RbTlInNbTe4 [I222] / PET-OMat-S (machine-learned potential) / lowest zone-center optical phonon frequency (negative if imaginary) 19.35 cm-1
tetragonal VPd2Au [No. 123] / DFT (r2SCAN) / lowest zone-center optical phonon frequency (negative if imaginary) 69.87 cm-1
tetragonal Ba2OTe [No. 129] / DFT-PBEsol / lowest zone-center optical phonon frequency (negative if imaginary) 34.51 cm-1 / orientation-averaged phonon thermal conductivity at 300 K 2.450 W m⁻¹ K⁻¹ / in-plane (⊥ c) lattice thermal conductivity at 300 K 2.985 W m⁻¹ K⁻¹ / c-axis phonon thermal conductivity κph at T = 300 K 1.381 W m⁻¹ K⁻¹ / mean phonon thermal conductivity κph at 300 K, excluding phonon-isotope scattering 2.472 W m⁻¹ K⁻¹
trigonal Sc6O [No. 162], -3% strain applied along the [0001] axis / hybrid DFT (HSE06) / lowest zone-center optical phonon frequency (negative if imaginary) 153.9 cm-1
orthorhombic ScGaAl2N4 [No. 65] / PET-OMAD-S (machine-learned potential) / lowest zone-center optical phonon frequency (negative if imaginary) 187.6 cm-1
tetragonal Mn2Ti2CSi2 [No. 139] / PET-OMat-S (machine-learned potential) / lowest zone-center optical phonon frequency (negative if imaginary) 120.7 cm-1
cubic Rb2NaRhF6 [No. 225] / B1WC / lowest zone-center optical phonon frequency (negative if imaginary) 67.79 cm-1
Sc3PdO [I4/mcm] / MACE-MPA-0 (machine-learned potential) / lowest zone-center optical phonon frequency (negative if imaginary) -40.02 cm-1